Calculated properties

Calculations on antimony chloride oxide [Pnma, #62] with HSE06 yield a calculated direct gap Eg^dir of 3.97 eV.

With HSE06+D3, we obtain for CsBiF4 [P2_1, #4] a calculated direct gap Eg^dir of 6.41 eV and a mass per unit volume of 5.76 g/cm3.

With r²SCAN+U+rVV10, we obtain for LiTl2FeCl6 [P4/mbm, #127] a calculated direct gap Eg^dir of 1.28 eV.

With HSE06, we obtain for NaCrSe [P4/nmm] a calculated direct gap Eg^dir of 0.30 eV.

Calculations on lithium magnesium orthosilicate [Pmn2_1, #31] with HSE06 yield a calculated direct gap Eg^dir of 6.84 eV.

With HSE06, we obtain for Na4CaP6O18 [C2/c, #15] a calculated direct gap Eg^dir of 7.36 eV.

With HSE06, we obtain for thallium(I) hexafluoroarsenate [Fm-3m, #225] a calculated direct gap Eg^dir of 6.40 eV.

With HSE06, we obtain for PbSO4 [I41/a] a calculated direct gap Eg^dir of 5.59 eV.

In the lab, Li2MoO4 (R-3) shows a density of 3.03 g/cm³ (single crystal). With r²SCANh, we obtain for Li2MoO4 [I-4] a calculated direct gap Eg^dir of 5.70 eV, a mass per unit volume of 3.12 g/cm3 and an energy relative to competing phases of 55 meV/atom.

Experimentally, LiLuF4 (I41/a) has a band gap of 11.0 eV (scheelite). With HSE06, we obtain for tetragonal lutetium lithium fluoride a calculated direct gap Eg^dir of 10.12 eV.

With HSE06, we obtain for YAsTe [Pnma, #62] a calculated direct gap Eg^dir of 0.59 eV.

With HSE06, we obtain for Na3LiGe2O6 [P21] a calculated direct gap Eg^dir of 5.13 eV.